Computed values

At the PBEsol+DMFT at 600 K, paramagnetic level, CuFeO(PO4) (space group C2/c) (double counting: following, kelvin: 600) shows a band gap of the paramagnetic state from DMFT of 3.1 eV, a largest screened local moment along one axis from paramagnetic DMFT of 4.7 μ_B and a maximum root-mean-square z component of the instantaneous local moment in DMFT of 4.76 μ_B.
At the r²SCAN level, tetragonal EuRuIrAs<sub>2</sub> (space group I-4m2) shows a bulk elastic modulus of 92 GPa.
At the LDA level, a sheet of NiSnO2Cl2 (space group Pmm2) (1 layer) shows a cleaving energy of 0.32 J m⁻².
According to GGA-PBEsol, cubic PdRh<sub>3</sub> (space group Pm-3m) has a mean density of states in a window of roughly ±0.4 eV centred on E<sub>F</sub> of 1.649 states/eV per atom, a modulus of rigidity (Hill average) of 129.0 GPa, a VRH-averaged elastic modulus E of 334.0 GPa, a highest Gamma-point phonon wavenumber of the calculated cell of 237.0 cm^-1, an enthalpy of mixing ΔH<sub>mix</sub> with respect to pure Fm-3m palladium and Fm-3m rhodium of 93.97 meV atom⁻¹ and a VRH Poisson's ratio of 0.294.
According to MACE-MPA-0 (machine-learned potential), orthorhombic ScGa<sub>2</sub>AlN<sub>4</sub> (space group Cmmm) (remark: without LO-TO splitting) has a top zone-centre optical mode of 616 cm^-1.
According to r2SCAN+rVV10, zircon-type ScAsO4 (space group I41/amd) has an E<sub>f</sub> of -2.53 eV/atom.
At the GGA-PBE level, a (0001) film of In (about 14 Å thick, with Ag for the outermost In) (remark: doubtful) shows a mean density of states in a window of roughly ±0.2 eV centred on E<sub>F</sub> of 0.328 states/eV per atom.
According to HSE, tetragonal KMnAs (space group P4/nmm) has a computed band gap of 1.87 eV.